DFT results

According to GGA-PBE, YMnGa in P4/nmm (remark: other calculations of this phase find no net moment) has a total spin moment of 2.35 μB per formula unit.
According to r²SCAN, the manganese rhodium antimonide Mn5Rh6Sb in Immm has a total spin moment of 22.46 μB per formula unit.
At the DFT-LDA level, the Fe-Pt-Hg compound FePt2Hg in P4/mmm (remark: other calculations of this phase find no net moment) shows a total spin moment of 3.58 μB per formula unit.
At the TASK level, Heusler TiCo2Al (remark: doubtful) shows a total spin moment of 1.00 μB per formula unit.
According to r²SCAN, CaPbAlNbO6 in R3 has a total spin moment of 0.00 μB per formula unit.
According to r2SCAN+rVV10, AlSb2Te2Cl4 in P-1 has a total spin moment of 0.00 μB per formula unit.
At the r²SCAN level, CsCl-type CsI in Pm-3m shows a total spin moment of 0.00 μB per formula unit.
At the r2SCAN+rVV10 level, ramsdellite TiO2 shows a total spin moment of 0.00 μB per formula unit.